1. nitrogen pentachloride (R3m): r²SCAN+D4 cell volume V (hexagonal axes, Z = 3) 462.8 Å³
2. ScPd2InGa2 (P-3m1): PBEsol cell volume V (Z = 1) 101.1 Å³
3. In2NAs (Pmc21): r²SCAN cell volume V (Z = 2) 169.7 Å³, volume per atom 21.22 Å³
4. Ba2SrLa3Ca6 (I4mm): PET-OMat-S (machine-learned potential) cell volume V (24 atoms) 1083 Å³, volume per atom 45.12 Å³
5. B2NP (P-6m2): rVV10 cell volume V 51.19 Å³, number of atoms in the cell 4
6. MgBe12C5N2 (I-4m2): r²SCAN+rVV10 cell volume V (Z = 2) 287.6 Å³, volume per atom 7.190 Å³
7. BaSrCuZn (R3m): r²SCAN+D3(BJ)-ATM cell volume V (hexagonal axes, Z = 3) 413.1 Å³
8. HgIn2Se2 (R-3m): r²SCAN cell volume V (hexagonal axes) 485.7 Å³, number of atoms in the cell 15, volume per atom 32.38 Å³
9. CuGeO2 (P4/nmm): SevenNet-l3i5 (machine-learned potential) cell volume V 117.3 Å³, number of atoms in the cell 8
10. LiSc2In (Cmcm): r²SCAN+rVV10+SOC cell volume V (16 atoms) 341.5 Å³
11. wurtzite GaP (P63mc): GFN1-xTB (tight binding) cell volume V 90.13 Å³, number of formula units Z 2
12. δ-erbium(III) sulfide (P21/m): AM05 cell volume V (Z = 6) 674.4 Å³
13. Ga2Al3 (C2/m): PET-MAD-S 1.6 (machine-learned potential) cell volume V 163.1 Å³, number of formula units Z 2
14. dolomite-type MgB2SnO6: PBE cell volume V (hexagonal axes, 30 atoms) 298.1 Å³, volume per atom 9.936 Å³
15. RuSn2 (I4/mcm): r²SCAN+rVV10 cell volume V 232.1 Å³, number of atoms in the cell 12
16. Mg3MnPt4 (Pmma): r²SCAN cell volume V (16 atoms) 245.4 Å³
17. Fe6Al3VSi2 (Cmmm): PET-OMat-S (machine-learned potential) cell volume V (24 atoms) 269.9 Å³
18. Ag2Zr2F11 (Cmmm): r²SCAN cell volume V (Z = 2) 483.9 Å³
19. YScSi3N4O3 (Cmm2): MACE-MPA-0 (machine-learned potential) cell volume V 556.7 Å³, number of atoms in the cell 48
20. ruthenium nitride (F-43m): LDA cell volume V (8 atoms) 90.44 Å³
21. KBaCu2Sb2 (Pnnm): r²SCAN+rVV10 cell volume V (12 atoms) 342.8 Å³
22. ZrTaNbMoS8 (Pmm2): HSE06+D3(BJ) cell volume V (Z = 1) 223.6 Å³, volume per atom 18.63 Å³
23. Si3C (C2/m): PET-MAD-S 1.6 (machine-learned potential) cell volume V 237.5 Å³, number of atoms in the cell 16
24. Lu2ZnO4 (Pmn21): r²SCAN cell volume V (14 atoms) 188.2 Å³
25. Ge2S3Se (R-3m): PBEsol cell volume V (hexagonal axes) 721.3 Å³, number of formula units Z 6
26. Hf2N2Te (P63/mmc): PBEsol cell volume V 158.9 Å³, number of formula units Z 2
27. ScAgCuSi (F-43m): PET-MAD-S 1.6 (machine-learned potential) cell volume V 247.2 Å³, number of formula units Z 4, volume per atom 15.45 Å³
28. YRuRh2C (P4/mmm): r²SCAN cell volume V (Z = 1) 71.22 Å³
29. CaCu5-type LaCu5 (P6/mmm): PBEsol cell volume V (Z = 1) 91.47 Å³, volume per atom 15.24 Å³
30. Ti3Ni5Al2 (P4/mmm): r²SCAN cell volume V 127.8 Å³, number of formula units Z 1, volume per atom 12.79 Å³
31. FrPbI3 (Pnma): r²SCAN+rVV10 cell volume V (Z = 4) 957.0 Å³, volume per atom 47.85 Å³
32. CoAg3Al3 (R3m): MACE-MPA-0 (machine-learned potential) cell volume V (hexagonal axes) 332.8 Å³, number of formula units Z 3, volume per atom 15.85 Å³